Computed values

| Crystal | Space group | Case | Functional | Remark | Thermopower at 600 K for a doping level of 1e+18 cm⁻³ [uV/K] | Thermopower at 600 K for a doping level of 1e+19 cm⁻³ [uV/K] | Thermopower at 600 K for a doping level of 1e+20 cm⁻³ [uV/K] |
|---|---|---|---|---|---|---|---|
| antiperovskite Sr3SnO | Pm-3m, cubic | conduction electrons | r²SCAN + SOC | The undoped crystal's own electrons and holes change the coefficient by 10 μV/K or more up to 10¹⁹ per cm³ at 300 K, up to 10¹⁹ at 600 K and up to 10²⁰ at 900 K, and the second set's often at heavier doping and lower temperature too. Those values, of which some even have their sign reversed, hang on the gap, and on giving electrons and holes the same relaxation time. r2SCAN usually makes a gap too narrow. HSE06 gives these bands no gap | -12 | -85 | -96 |